## Al3RuTi (#156)
r²SCAN results
N(E) within ~0.2 eV of EF: 0.417 states/eV per atom

## RuSi2Zr2 (#71)
TM results
N(E) within ~0.2 eV of EF: 0.555 states/eV per atom

## Ag2Au4Cd3 (#12), -0.8% (010) biaxial strain
PBEsol+D3(BJ) results
N(E) within ~0.2 eV of EF: 0.309 states/eV per atom

## Al3CoTi2 (#123)
HISS results
N(E) within ~0.2 eV of EF: 0.377 states/eV per atom
VRH shear modulus G: 110.0 GPa
VRH Young's modulus: 262.6 GPa
c11: 298.1 GPa
c12: 59.02 GPa
c13: 90.33 GPa

## Heusler ZrPd2Al (Fm-3m), +1% biaxial strain in the (001) plane
GGA-PBEsol results
N(E) within ~0.2 eV of EF: 0.682 states/eV per atom
average Fermi velocity: 3.917 10⁵ m/s
E_strained − E_unstrained: 0.838 meV atom⁻¹
mean in-plane normal stress in the tension-positive convention: 0.986 GPa

## TaTi2 (#65)
DFT-LDA results
N(E) within ~0.2 eV of EF: 2.064 states/eV per atom

## AuNb3 (#123)
HISS results
N(E) within ~0.2 eV of EF: 0.688 states/eV per atom
average Fermi velocity: 4.934 10⁵ m/s

## As2Ca2GePd4Si (#38)
GGA-PBEsol results
N(E) within ~0.2 eV of EF: 0.442 states/eV per atom

## Ag7Pb (#225)
r²SCAN+rVV10 results
N(E) within ~0.2 eV of EF: 0.266 states/eV per atom

## cobalt monosilicide (#62)
HSE results
N(E) within ~0.2 eV of EF: 0.155 states/eV per atom

## CuGeIn (#216), fixed LiInGe cell
LAK results
N(E) within ~0.2 eV of EF: 0.219 states/eV per atom
average Fermi velocity: 8.883 10⁵ m/s

## AgCo2Cu2In (#187)
GGA-PBEsol results
N(E) within ~0.2 eV of EF: 1.212 states/eV per atom
DOS spin polarization near EF: -65.90 %
largest atomic spin magnetic moment: 1.379 μ_B